ordered MgSe0.6S0.4 in I4/m, temperature: 300 by Boltzmann equation in PET-MAD, on a structure that the potential relaxed and DFT didn't → 4-phonon scattering normalised by total scattering for heat-transporting modes at 300 K (phonon Boltzmann equation, MLFF) 9.3 %, mean free path above which phonons carry half of the heat at 300 K (Boltzmann transport, machine-learned potential) 94.5 nm, a-axis lattice thermal conductivity at 300 K (BTE, machine-learned potential) 3.71 W/(m·K), lattice contribution to the thermal conductivity along b at 300 K (Boltzmann transport, ML interatomic potential) 3.71 W/(m·K), κ_L along c at 300 K (MLIP-BTE) 4.44 W/(m·K)